Simulation summary

1. W₂Mo in Cmcm, no. 63, biaxially strained by +2.4% in the (001) plane: CHGNet 0.3.0 (machine-learned potential) energy difference ΔE with respect to the unstrained lattice 14.26 meV atom⁻¹, direction-averaged in-plane stress σ_ip (positive for tension) 5.794 GPa